Computed values

1. tetragonal Fe1 Pd1 Si2 Y1 in I-4m2, no. 119, (100)-oriented surface, thickness t = 7.9 Å: PBEsol+DMFT γ_el 14.310 mJ/(mol K²)
2. trigonal Pt1 Se4 Ti1 in P-3m1, no. 164, lattice parameters set to TiPtS4 values: PBEsol+DMFT γ_el 3.528 mJ/(mol K²)